{"formula": "CoFeNiO4", "sg": "Imma, #74", "xc": "r2SCAN+U", "electron effective mass along [100] [mₑ]": 2.9, "electron effective mass m_e* along the c direction [mₑ]": 8.4, "b-axis electron effective mass [mₑ]": 28}
{"formula": "Ca7Mg2N6", "sg": "C2/m, #12", "xc": "r2SCAN meta-GGA", "bulk modulus B [GPa]": 81}
{"formula": "Au3La5", "sg": "P63/mcm, #193", "xc": "r2SCAN meta-GGA", "average atomic basin volume of lanthanum from Bader analysis [Å³]": 27.3, "average atomic basin volume of gold from Bader analysis [Å³]": 34.8}
{"formula": "InRu2Sn", "sg": "P4/mmm, #123", "xc": "DFT (PBEsol)", "enthalpy of formation [eV atom⁻¹]": -0.05}
{"formula": "GaAlN2", "sg": "Pmmn", "case": "+4.5% shear strain between [010] and [001]", "xc": "DFT (PBEsol)", "remark": "without LO-TO splitting", "highest optical phonon frequency at Γ [cm-1]": 674}
{"formula": "CuAu-ordered silver indium selenide", "xc": "DFT (PBEsol)", "lowest zone-centre optic mode frequency (negative when imaginary) [cm-1]": 32.14}
{"formula": "La4Ru2Zn3", "sg": "C2/m", "xc": "r2SCAN meta-GGA", "PDOS(E_F) of lanthanum 5d orbitals per eV per atom of La": 0.85, "PDOS(E_F) of lanthanum 4f orbitals per eV per atom of La": 0.092, "PDOS(E_F) of ruthenium 4d orbitals per eV per atom of Ru": 0.56, "PDOS(E_F) of zinc 3d orbitals per eV per atom of Zn": 0.015}
{"formula": "C2H6MnO6", "sg": "P21/c", "xc": "r2SCAN+U+rVV10", "G [GPa]": 11.0, "Young's modulus E [GPa]": 28.8, "Poisson's ratio": 0.31, "density [g/cc]": 2.07, "bulk modulus −V(∂P/∂V) [GPa]": 23.7, "A^U": 0.75}
{"formula": "rhombohedral RbLaS2(10-14) with a L12 NbIr3(100) overlayer", "xc": "r2SCAN+rVV10 with HSE06 band edges", "remark": "this method failed a lab check: a barrier's change between two metals on one substrate", "n-type barrier height [eV]": 0.553, "p-type barrier height [eV]": 2.87}
{"formula": "Cs4LaI7", "sg": "C2/m", "xc": "r2SCAN+rVV10", "d_NN(La–I) [angstrom]": 3.11, "d_NN(Cs–I) [angstrom]": 3.70}
{"formula": "Ti2Cr3Mn", "sg": "R-3m", "xc": "r2SCAN meta-GGA", "antiferromagnetic transition temperature [K]": 203, "magnetic transition temperature from mean-field theory (MFT) [K]": 243, "paramagnetic Curie–Weiss temperature [K]": -173, "bandwidth of spin-wave excitations [meV]": 95, "maximum spin wave speed c_max [km/s]": 47, "slowest spin-wave velocity v_sw [km/s]": 35}
{"formula": "BrEu2O2", "sg": "C2/m, #12", "xc": "r2SCAN meta-GGA", "G [GPa]": 25.3, "Young's modulus E [GPa]": 66.0, "Poisson's ratio": 0.30, "density [g/cc]": 6.66, "bulk modulus −V(∂P/∂V) [GPa]": 55.3, "A^U": 0.51}